First-principles data

Y2NiRhGa4 in Amm2 was studied in DFT (r2SCAN), where its Y 4d PDOS at EF (states/eV/Y atom) equals 0.71, its Ni 3d PDOS at EF (states/eV/Ni atom) equals 0.43, its Rh 4d PDOS at EF (states/eV/Rh atom) equals 0.40, its Ga 4s PDOS at EF (states/eV/Ga atom) equals 0.038 and its Ga 4p PDOS at EF (states/eV/Ga atom) equals 0.37.
Within DFT (r2SCAN), AgCuNi2N in P4/mmm, #123 is found to have a Ni 3d PDOS at EF (states/eV/Ni atom) of 0.84, a Cu 3d PDOS at EF (states/eV/Cu atom) of 0.074, an Ag 4d PDOS at EF (states/eV/Ag atom) of 0.024 and a N 2p PDOS at EF (states/eV/N atom) of 0.40.